Computed values

SrCaNI (P63mc) by PBEsol -> orientationally averaged refractive index in the long-wavelength limit 2.413, double refraction (ne − no) 0.005